Simulation summary

When Mn2IrNi3Ga2 (P-4m2) is calculated with DFT-LDA, the energy of formation is -0.24 eV/atom.

When KAg₃Mg₄P₄O₁₆ (P6₃) is calculated with r²SCAN, the energy of formation is -2.12 eV/atom.

We ran optB86b-vdW on Ge₃S₂SeTe₃ (R3) (remark: doubtful: it includes the strain energy of another functional's geometry) and found that its energy of formation is -0.11 eV/atom.

We ran DFT-LDA on MgZn₂WAs₄ (I4̄2m) (remark: doubtful: it includes the strain energy of another functional's geometry) and found that its energy of formation is 0.08 eV/atom.

We ran r²SCAN on Ru2HfAl (Fm-3m) and found that its energy of formation is -0.79 eV/atom.

When TiPt₂In (Fm3̄m) is calculated with r²SCAN, the energy of formation is -0.75 eV/atom.

When Ca2PbSnO6 (P21/c) is calculated with r2SCAN+rVV10, the energy of formation is -2.29 eV/atom.

We ran PET-OMat-S (machine-learned potential) on Ti₂TaMoNi₂ (P4mm) and found that its energy of formation is -0.24 eV/atom.

When Mn₂Ga₂Si (P3̄m1) is calculated with vdW-DF-cx (remark: doubtful: it includes the strain energy of another functional's geometry), the energy of formation is -0.14 eV/atom.

When Cs₂AgNpO₆ (I4/mmm) is calculated with r²SCAN, the energy of formation is -1.86 eV/atom.

When CaLa5Sn3 (P63/mcm) is calculated with r²SCAN, the energy of formation is -0.73 eV/atom.

When Co2B (I4/mcm) (spins ferromagnetic) is calculated with N12, the energy of formation is -0.37 eV/atom.

We ran r2SCAN+rVV10 on ZnB₄N₄ (P6̄m2) and found that its energy of formation is -1.22 eV/atom.

When CsPdHg₃ (Pm3̄m) is calculated with r²SCAN, the energy of formation is -0.32 eV/atom.

We ran GGA-PBEsol on LaSH (P6̄m2) and found that its energy of formation is -1.63 eV/atom.

We ran GGA-PBEsol on ordered Zn₀.₃₇₅Hg₀.₆₂₅Se₀.₅Te₀.₅ (Cm) (Cm ordering, 58% unlike pairs) and found that its energy of formation is -0.27 eV/atom.